Calculated properties

Formula, Symmetry, Method, Remark, Result
hexagonal Ni₃Au, No. 194, PBEsol+SOC, another spin order may be lower, net moment 1.49 μB/formula unit
layered Li2MnO3, C2/m, r2SCAN+U, the magnetic order is undecided, magnetic moment 0.00 μB/formula unit
triclinic KH₂S₃, No. 2, r2SCAN, -, net magnetic moment 0.00 μB per formula unit
trigonal Ta₉Nb₇C₁₂N₆, No. 162, r2SCAN, -, total magnetic moment 0.00 μB per formula unit